Simulation summary

At the DFT (r2SCAN) level, crystalline Zr3Nb on a-Al2O3, interfacial oxygen 2 nm⁻² (remark: a learned potential made the glass; this method failed its lab check) shows a gate electrode EWF of 3.934 eV.
At the DFT (r2SCAN) level, Ag3Nb on a-SiO2 (remark: a learned potential made the glass) shows a gate electrode EWF of 3.896 eV, a work function Φ of the detached electrode of 4.088 eV and an unrelaxed work of adhesion of 0.207 J/m².
At the DFT (r2SCAN) level, Os on a-ZrO2 (remark: a learned potential made the glass; this method failed a lab check: effective work function on HfO₂) shows a gate electrode EWF of 4.460 eV.
At the DFT (r2SCAN) level, largely disordered CuHf on a-HfO2, interfacial oxygen 2 nm⁻² (remark: a learned potential made the glass; this method failed its lab check) shows a gate electrode EWF of 3.558 eV.